Simulation summary

CdAlCl4 [P-1] by HSE06+D3 => conventional cell volume 320.9 Å³, number of atoms in the cell 12, volume per atom 26.74 Å³
Ho2MgTiO6 [P21/m] by GGA-PBEsol => unit cell volume 221.2 Å³, number of atoms in the cell 20
InTi4N5 [C2/m] by r²SCAN => unit cell volume 1351 Å³, number of formula units Z 12, volume per atom 11.26 Å³
CrRe2O8 [P-3m1] by r²SCAN => unit cell volume 168.1 Å³, number of formula units Z 1
Ta16B15 [Cmm2] by r²SCAN => volume of the unit cell (62 atoms) 717.3 Å³
AgB2 [P6/mmm] by r²SCAN => cell volume V 31.98 Å³, number of formula units Z 1
Mg4S5O3 [R3] by r2SCAN+D3(BJ)-ATM => unit cell volume (hexagonal axes, 36 atoms) 531.8 Å³
ZnHf2O5 [Cmcm] by GGA-PBEsol => volume of the unit cell (Z = 4) 422.1 Å³